crystal  space group  theory  result
fluorite MgF2  -  BLYP  cell volume 128.4 Å³; number of atoms in the cell 12
AgZn2AlS4  I-42m  PET-MAD-S 1.6+D3(BJ) (machine-learned potential)  cell volume (16 atoms) 321.2 Å³
trigonal SiBiS3  P-31m, No. 162  PET-OMAD-S+D3(BJ) (machine-learned potential)  cell volume 224.0 Å³; number of atoms in the cell 10
monoclinic ScB2N3  Cm, No. 8  SevenNet-0 (machine-learned potential)  cell volume (Z = 4) 205.5 Å³
CoHgPb4  I422  SevenNet-0 (machine-learned potential)  cell volume (Z = 2) 311.2 Å³; volume per atom 25.94 Å³
tetragonal MgScSn6  P4/mmm, No. 123  SOGGA11  cell volume 206.8 Å³; number of formula units Z 1
cubic Ca5B3N6  Im-3m, No. 229  r²SCAN+rVV10  cell volume (28 atoms) 392.6 Å³; volume per atom 14.02 Å³
monoclinic Na3AlF6  P2_1/c, No. 14  DFT (r2SCAN)  cell volume 230.6 Å³; number of formula units Z 2
tetragonal Ca2CdH6  I4/mmm, No. 139  SCAN+rVV10  cell volume 201.8 Å³; number of atoms in the cell 18; volume per atom 11.21 Å³
Ti4N2PSe  P-6m2  MACE-MPA-0 (machine-learned potential)  cell volume 100.9 Å³; number of atoms in the cell 8
monoclinic Mg2TaO3  C2/m, No. 12  PET-OMat-S (machine-learned potential)  cell volume (Z = 2) 123.7 Å³
orthorhombic LaMnGe2O7  Cmme, No. 67  PBE+U  cell volume (Z = 4) 553.5 Å³